Simulation summary

r2SCAN+rVV10 gives La4SnSeS2 in P2/m, monoclinic a color coordinate L* of 63, a CIE 1976 a* coordinate of 4, a CIELAB b* (+ yellow, − blue) of 3 and a C*ab of 5. r2SCAN+rVV10 predicts that SrAgAs in I41md, tetragonal has a color coordinate L* of 73, a CIE 1976 a* coordinate of -3, a CIELAB b* (+ yellow, − blue) of 4 and a C*ab of 5. r2SCAN+rVV10 predicts that CaGeBi in Cmcm, orthorhombic has a color coordinate L* of 76, a CIE 1976 a* coordinate of 6, a CIELAB b* (+ yellow, − blue) of 0.00 and a C*ab of 6. r²SCAN gives Ti2TaGe6 in C222 a color coordinate L* of 80, a CIE 1976 a* coordinate of 0.00, a CIELAB b* (+ yellow, − blue) of 0.00 and a C*ab of 0.00. r²SCAN predicts that TiIr4Zn2Sn in P4/mmm, tetragonal has a color coordinate L* of 78, a CIE 1976 a* coordinate of -2, a CIELAB b* (+ yellow, − blue) of 1 and a C*ab of 2. r²SCAN predicts that ScRu2Ga in P4/mmm, tetragonal has a color coordinate L* of 72, a CIE 1976 a* coordinate of 1, a CIELAB b* (+ yellow, − blue) of 1 and a C*ab of 1. r²SCAN predicts that La2Y in P-3m1, trigonal has a color coordinate L* of 84, a CIE 1976 a* coordinate of 0.00, a CIELAB b* (+ yellow, − blue) of -1 and a C*ab of 1. r2SCAN+rVV10 gives InSbSe4 in P2/m a color coordinate L* of 60, a CIE 1976 a* coordinate of 0.00, a CIELAB b* (+ yellow, − blue) of -5 and a C*ab of 5.